First-principles data

Ta₂Co₂Pd [P4/mbm]; r2SCAN; real dielectric function ε1(633 nm): 8.4; absorptive part ε2 of the complex permittivity for 633 nm light: 25
Ta2Ti3NbW8Cr2 [Pm]; r2SCAN; electronic density of states near the Fermi level (within about 0.4 eV): 0.934 states/eV per atom; ΔE_mix vs. R3̄m TaNb₂W₄Cr and R3̄m TaTi₂W₄Cr: -1.086 meV/atom
SrIr [Cmcm]; r2SCAN; 4d-projected local density of states at the Fermi level per eV per strontium atom: 0.23; 5d-projected local density of states at the Fermi level per eV per iridium atom: 0.45
P₂Te₄O₁₃ [P2₁/c]; r²SCAN+rVV10 shifted to the HSE06 gap; lowest photon energy with direct absorption coefficient α_dir ≥ 1 μm⁻¹: 4.66 eV; theoretical E_onset − Eg: 0.15 eV; lowest photon energy with direct absorption coefficient α_dir ≥ 10 μm⁻¹: 5.04 eV; α_dir(589 nm): 0.00 per μm; limiting efficiency of a 0.5-micrometre-thick solar cell based on the direct absorption spectrum: 0.0 %
lanthanum oxybromide (LaOBr) [P4/nmm]; r²SCAN+rVV10; D_calc: 6.13 g/cm^3; formation energy ΔEcp relative to the most competing phases: -182 meV/atom; crystal binding energy relative to isolated atoms: 6.17 eV/atom; vs lab value: density 6.11 g/cm³ (PbFCl type, X-ray density from lattice constants, X-ray diffraction)
wurtzstannite copper cadmium germanium sulfide; derived from AMSET without the carriers' screening of phonons (r²SCAN's bands fitted to HSE06's, with spin-orbit coupling), and from the phonons' Boltzmann equation (r²SCAN); maximum p-type thermoelectric figure of merit at 600 K (κL scaled from 300 K): 0.335
AuZnBi [Cmcm]; HSE06; theoretical band gap: 0.00 eV
HfSiO4 [I41/amd], Si on Hf's site next to Si on Hf's site; r2SCAN (remark: some electrons of Si_Hf–Si_Hf(-4) may be the host's own; Si_Hf–Si_Hf(-4) may not be converged); pairing energy (Si_{Hf}[2-] + Si_{Hf}[2-] -> (Si_{Hf}-Si_{Hf})[4-], positive = bound): 0.78 eV
Na₂H₁₁PO₈ [Pmn2₁]; rVV10; theoretical band gap: 5.01 eV
Y₂Cr₂O₇ [I4₁/a]; r²SCAN+U; magnetic ordering (Curie) temperature: 189 K; TMF: 268 K; Weiss temperature θW: 268 K; spin wave (SW) bandwidth WSW: 96 meV; spin-wave stiffness coefficient: 171 meV Å²; exchange stiffness constant Aex: 2.2 pJ/m
Ge2S3Se [Pm]; LDA; theoretical band gap: 0.00 eV
Rb₂HfO₃ [Cmcm]; r2SCAN; closest Hf–O contact distance: 1.90 Å; closest Rb–O contact distance: 2.82 Å
BiSb₃Se₄Te₂ [R3m]; r²SCAN+rVV10; a: 4.148 Å; c-axis length: 59.09 Å; D_calc: 6.480 g/cm^3; average nearest-neighbor distance: 2.890 Å
CaIn₂P₂(0001) [P6₃/mmc] covered by NbP(001) [I4₁md]; r²SCAN+rVV10; shortest interatomic distance across the interface: 2.90 Å
rhombohedral silver bismuth selenide [R3̄m], Ag self-interstitial, in the growth regime where the defect forms most readily; r²SCAN with HSE06 band edges; defect formation energy at the valence band maximum (q = +1): 0.45 eV; defect formation energy at the valence band maximum (q = 0): 1.17 eV
HfSiO₄(100)/Ni(111) interface; r²SCAN+rVV10 with HSE06 band edges; n-SBH: 2.88 eV